## GaTe$_4$NH$_2$ (P1, triclinic)
HSE06 with spin-orbit coupling results
band gap with spin-orbit coupling in HSE06: 1.22 eV
spin splitting at the valence edge in HSE06: 147 meV
spin splitting at the conduction edge in HSE06: 150 meV
Rashba coefficient of the conduction edge in HSE06: 0.78 eV Å
share of the conduction edge's spins on one axis in HSE06: 98 %
overall share of the conduction edge's spins on one axis in HSE06: 91 %

## CdIBr (Pmn2$_1$, orthorhombic)
HSE06 with spin-orbit coupling results
band gap with spin-orbit coupling in HSE06: 2.53 eV
spin splitting at the valence edge in HSE06: 88 meV
Rashba coefficient of the valence edge in HSE06: 0.98 eV Å
share of the valence edge's spins on one axis in HSE06: 100 %
overall share of the valence edge's spins on one axis in HSE06: 100 %
spin splitting at the conduction edge in HSE06: 9 meV

## Cu$_3$Cs$_3$Sb$_2$ (R$\bar{3}$m, rhombohedral)
HSE06 with spin-orbit coupling results
band gap with spin-orbit coupling in HSE06: 1.92 eV
spin splitting at the valence edge in HSE06: 0.000 meV
Rashba coefficient of the valence edge in HSE06: 0.00 eV Å
spin splitting at the conduction edge in HSE06: 0.000 meV
Rashba coefficient of the conduction edge in HSE06: 0.00 eV Å
valley splitting of the valence edge in HSE06: 0.000 meV